Calculated properties

Crystal; Symmetry; Functional; ⟨d⟩ from the Ti site to its 6 NNs [Å]
monoclinic Sc3Ti3P2As3Sb; Cm, no. 8; DFT (PBEsol); 2.618